Calculated properties

Compound & Symmetry & Functional & Result \\
\hline
hexagonal BaAg2Sn3 & P6/mmm & HSEsol & unit cell volume 156.0 Å³; number of atoms in the cell 6 \\
SrNiLiGa & R3m & PET-OMat-S (machine-learned potential) & cell volume V (hexagonal axes, Z = 3) 253.7 Å³ \\